Computed values

4H-SiC (P63mc), Cl on C's site next to interstitial N
functional: r²SCAN
remark: Cl_C–N_i(+2) is lower with its parts further apart; N_i can rearrange into a lower defect
binding energy E_b for (Cl_{C}-Nᵢ) (q = +2) formed from Cl_{C} (q = +2) + Nᵢ (q = 0) (isolated defects minus complex): 2.18 eV